Computed values

MoBr2Cl in Pmmn by r²SCAN+U+rVV10 → net moment 0.00 μB/formula unit
NaMnSe2 in R-3m by r2SCAN → magnetic moment 4.0 μB/formula unit
cubic IrGa₃ intermetallic in Pm-3n, no. 223 by PBE → magnetic moment 0.00 μB/formula unit
hexagonal potassium tantalum niobium telluride K₂TaNbTe₄ in P-6m2, no. 187 by r²SCAN+rVV10 → net magnetic moment 0.00 μB per formula unit
trigonal manganese hafnium oxide Mn₂HfO₆ in P-31m, no. 162 by r²SCAN+U → net magnetic moment 0.00 μB per formula unit
orthorhombic barium tungsten fluoride BaWF₈ in Pmma, no. 51 by r2SCAN → total spin moment per formula unit 0.00 μB
triclinic K₂SiSe₃ in P-1, no. 2 by r²SCAN+rVV10 → total magnetic moment 0.00 μB/formula unit
tetragonal MnNiCu₂ intermetallic in I-4m2, no. 119 by LDA → magnetic moment 3.99 μB per formula unit
KCu3S2 in P-3m1 by HSE06 → total magnetic moment 0.00 μB per formula unit
trigonal barium samarium oxide BaSm₂O₃ in P-3m1, no. 164 by r²SCAN-L (remark: another spin order may be lower) → magnetic moment 11.49 μB per formula unit
cubic GeCo in Pm-3m, no. 221 by PBE → net magnetic moment 0.85 μB per formula unit
hexagonal lanthanum silver tin selenide La₃AgSnSe₇ in P6₃, no. 173 by r²SCAN+rVV10 → magnetic moment 0.00 μB per formula unit
calcite-type FeBO₃ by r²SCAN+U → net magnetic moment 0.00 μB per formula unit
monoclinic strontium vanadium nitride Sr₂VN₃ in C2/c, no. 15 by r²SCAN+rVV10 → net magnetic moment 0.00 μB per formula unit
monoclinic francium rubidium vanadium selenide FrRbVSe₃ in C2/m, no. 12 by r²SCAN+rVV10 → magnetic moment 0.00 μB/formula unit
monoclinic K₂NdP₅O₁₅ in Cc, no. 9 by r2SCAN (remark: 4f moments left out) → net moment 0.00 μB/formula unit